First-principles data

Task: estimate the r2SCAN result for HfZr2Co [#62].
Answer: mean Bader charge on hafnium atoms 0.60 e, mean Bader charge on zirconium atoms 0.75 e and mean Bader charge on cobalt atoms -2.11 e

Q: What does HSE06 give for clinoenstatite (MgSiO3)?
A: The calculated minimum direct band gap is 6.76 eV.
In the lab, MgSiO3 (enstatite, Pbca) shows a band gap of 8.8 eV (300 K, normal-incidence specular reflectance).

Task: estimate the DD-r²SCANH+SOC result for Y2InSbO7 [#40].
Answer: calculated minimum direct band gap 5.620 eV
As measured, Y2InSbO7 (pyrochlore, Fd-3m) has an optical gap of 2.62 eV.

Task: estimate the r2SCAN result for Ag5SF4 [I4/m].
Answer: Ag 4d projected DOS at the Fermi level (states/eV per Ag atom) 0.47, S 3p projected DOS at the Fermi level (states/eV per S atom) 1.36 and F 2p projected DOS at the Fermi level (states/eV per F atom) 0.17

Q: What does the study of adsorption in HSE06+D4 (starting from r²SCAN's structures) give for the (100) surface plane of kyawthuite (BiSbO4) [#15] (slab: large)?
A: The HSE06-D4 adsorption energy of H2O is -0.83 eV.

Q: What does r2SCAN give for PbGeP2 [#122] (same cell size and shape as CdGeP2)?
A: The min. optical phonon freq. at Γ (imag. as negative) is -108.4 cm-1.

Q: What does HSE06 give for Ta substituting for Zr in Zr2FeAl3 [R-3m] (1 in 8) (remark: doubtful: the run may have ended in a false, metastable or unconverged electronic or spin state)?
A: The average DOS within approximately ±0.4 eV of the Fermi level is 0.453 states/eV per atom, the spin polarisation of the electronic states near the Fermi level is 10.77 %, the total magnetization of the cell is 11.59 Bohr magnetons and the maximum site-projected spin moment is 3.198 Bohr magnetons.

Q: What does M11-L give for LaAlTeSe [#6] (1/1 SL)?
A: The CBM effective mass is 0.54 m₀.

Task: estimate the r2SCAN result for SrCaCu2Ge2 [#164].
Answer: bare conduction-electron plasma energy E_p 4.66 eV, unscreened plasma energy (minimum over polarisation directions) 1.62 eV, energy of the lowest plasmon mode 3.23 eV, width of the transparency window above the plasmon 0.00 eV, quasi-static Q_LSPR (−ε_1/ε_2) at 633 nm 0.28 and opaque-surface solar absorptance α_sol 42 %

Task: estimate the HSE06 result for NbO(PO4) [#33].
Answer: calculated minimum direct band gap 3.90 eV and calculated fundamental gap including spin–orbit effects 3.88 eV

Task: estimate the r2SCAN result for RhAsSe [#198] (at a temperature of 300 K).
Answer: median phonon MFP for thermal transport 68 nm, median group velocity v_g of the heat carriers 2.8 km/s and κ-weighted median phonon relaxation time 25 ps

Q: What does r2SCAN give for Li2RuO4 [#91]?
A: The Ru-site V_zz is -9.06 ×10²¹ V/m², the Ru quadrupolar asymmetry parameter η_Q is 0.46, the unsigned quadrupole coupling constant (QCC) of Ru is 101 MHz and the highest Ru NQR frequency is 29.1 MHz.

Task: estimate the r²SCAN shifted to the HSE06 gap result for Ba2PtHfO6 [#225].
Answer: photon energy at which the direct absorption coefficient reaches 10 μm⁻¹ 4.53 eV, direct absorption coefficient at 589 nm 0.00 per μm and theoretical maximum power conversion efficiency of a 0.5 μm thick solar cell from direct absorption 0.7 %

Q: What does r²SCAN+U give for Ba3AgFe2O9 [P-3m1]?
A: The DOS at E_F is 0.18 per eV per atom.

Q: What does r²SCAN+rVV10 give for Ba2NiRuSi2 [#115]?
A: The Ni quadrupolar asymmetry parameter η_Q is 0.00.

Q: What does r2SCAN give for LiNdGe [P-62m]?
A: The compression modulus is 58 GPa.